Simulation summary

UH2Br2 (space group C2/m) by r2SCAN+rVV10 → μ_U 1.62 μ_B, μ_Br -0.03 μ_B
KLiIrBr6 (space group P-31c) by r2SCAN+rVV10 → μ_Ir 0.50 μ_B, μ_Br 0.05 μ_B
Ba5Cu2Ga (space group I4/mcm) by DFT-r2SCAN → μ_Ga -0.08 μ_B
La2MnFeO6 (space group P-1) by r2SCAN+U → μ_Mn 2.82 μ_B, μ_Fe 3.31 μ_B
HfTi3Bi3 (space group R-3) by DFT-r2SCAN → μ_Hf -0.08 μ_B, μ_Ti 0.89 μ_B
NaBaPuCl6 (space group P-31c) by r2SCAN+U → μ_Pu 4.72 μ_B
BaCaTiF7 (space group P2_1/c) by r2SCAN+U → μ_Ti 0.70 μ_B
AgV2Te4 (space group I41/amd) by r2SCAN+rVV10 → μ_Ag -0.04 μ_B, μ_V 1.97 μ_B, μ_Te -0.13 μ_B
RbEuMo2O8 (space group P4/nnc) by DFT-r2SCAN → μ_Eu 5.98 μ_B
NaBeVSe3 (space group Cmcm) by DFT-r2SCAN → μ_V 1.85 μ_B
Ag3ZrF8 (space group Pm-3m) by DFT-r2SCAN → μ_Ag 0.25 μ_B, μ_F 0.03 μ_B
EuPd2(SO4)4 (space group C2/m) by DFT-r2SCAN → μ_Eu 6.13 μ_B
RbLiU2Se4 (space group Cmcm) by r2SCAN+rVV10 → μ_U 2.63 μ_B
Rb2Cu(H2P2O7)2·2H2O (space group P-1) by DFT-r2SCAN → μ_Cu 0.76 μ_B
MnFe3 (space group Fm-3m) by DFT-r2SCAN → μ_Mn 3.46 μ_B
UHSeI (space group R3m) by r2SCAN+rVV10 → μ_U 1.71 μ_B, μ_Se -0.10 μ_B, μ_I -0.06 μ_B